DFT results

Calculations on rhombohedral Sn2Si7C (R3m) with DFT (LDA) yield an electronic density of states near the Fermi level (within about 0.4 eV) of 0.129 states/eV per atom.